We ran r2SCAN meta-GGA on Ni₅Si₃ (space group Cmmm) and found that its average QTAIM atomic volume of Ni is 10.7 Å^3 and its average QTAIM atomic volume of Si is 10.7 Å^3. We ran HSE06 hybrid DFT on K₂CdFeO₄ (space group I-4) and found that its calculated band-gap energy is 2.62 eV. When Ca2In3Ga2 (space group C2/m) is calculated with r2SCAN meta-GGA, the ε_2^inter(3 eV) is 11 and the ε_2^inter(5 eV) is 4.6. When YNb2Fe2 (space group I4/mmm) is calculated with r2SCAN meta-GGA, the average DOS within approximately ±0.4 eV of the Fermi level is 0.684 states/eV per atom. When SrLuSb (space group I4/mmm) is calculated with HSE06 hybrid DFT, the lowest optical-branch frequency at the BZ center (negative for an imaginary mode) is 72.51 cm-1. We ran r2SCAN+rVV10 with HSE06 band edges on an interstitial H atom in orthorhombic palladium disulfide (space group Pbca) (Δμ at the growth limit of lowest defect ΔH_f) and found that its E_form (E_F at midgap) is 1.51 eV. We ran r2SCAN meta-GGA on K₂NaNbO₄ (space group I-4) and found that its E above hull is 33 meV/atom, its cohesive energy (E_coh) is 4.95 eV atom⁻¹ and its mass density is 2.99 g cm⁻³. When PdSnSe₄ (space group C2/m) is calculated with HSE06 hybrid DFT, the calculated bandgap in the monolayer limit is 1.15 eV. When neutral antisite Au on the Cu sublattice (site 2 of 2) in MnAu₁₂Cu₃ (space group P4/mmm) (32 atoms per supercell) is calculated with GGA-PBEsol, the degree of spin polarisation around E_F is -11.93 %, the cell spin magnetic moment is 9.038 μB and the largest on-site spin moment is 4.169 μB. We ran r2SCAN+U on a neutral vacant O site in NiGe(OH)₆ (space group R-3) and found that its vacancy-induced change in total magnetic moment is 0.00 μB. When the 193Ir Mössbauer spectrum of Co4RhIr (space group Immm) is calculated with r2SCAN meta-GGA, the δ_IS (Ir, rel. to Ir metal) is 0.56 mm/s. When Br migration by the interstitial mechanism in SnO2 (space group P42/mnm) (rutile, charge -1) is calculated with HSE06 hybrid DFT (remark: In r2SCAN a form with the displaced host atom further from the guest, or the host further rearranged, lies up to 0.5 eV below the lowest compact form), the migration energy barrier along the [0 0 1] direction is 0.15 eV.